Simulation summary

formula, space group, system, functional, remark, result
monoclinic ZrO2, No. 14, "Cd on the Zr site (Cd_{Zr}), 1 of 8 replaced", HSE, doubtful: it includes the strain energy of another functional's geometry, substitutional energy 12.2 eV
GaSe on ZrNBr, -, -, HSE06 with r2SCAN's spin-orbit shift, -, theoretical energy gap of ZrNBr 2.58 eV; theoretical energy gap of GaSe 2.98 eV
GaBiAg2Se4, No. 12, -, GGA-PBEsol, -, density of electronic states g(E) within roughly 0.2 eV on either side of the Fermi level 0.210 states/eV per atom
film of tetragonal MoO2(101) on CaMg2As2(0001), -, -, r2SCAN+rVV10 with HSE06 band edges, this method failed a lab check: a barrier's change between two metals on one substrate, barrier height ΦBn 1.21 eV; barrier height ΦBp 0.634 eV
Bi2In4S9(100) on Si(110), -, -, r2SCAN+rVV10, -, work of separation 0.956 J m⁻²; shortest nearest-neighbor distance across the interface 2.19 Å; potential step due to the interface dipole -0.0839 eV
Ge2S3H2, No. 148, +0.75% biaxial strain parallel to (0001), rev-vdW-DF2, -, average electron effective mass 0.74 mₑ
Mn2LaPN, No. 63, -, r²SCAN, -, ρλ along the worst axis 84.9 ×10⁻¹⁶ Ω m²
Pd5Fe4V, No. 123, -, r²SCAN, -, nearest-neighbour Fe–Pd distance 2.67 Å; nearest-neighbour V–Pd distance 2.69 Å